Calculated properties

| Crystal | Space group | Theory | Remark | ΔEf [eV atom⁻¹] |
|---|---|---|---|---|
| MoCo7 | Pmmm | GAM | doubtful: it includes the strain energy of another functional's geometry | 0.14 |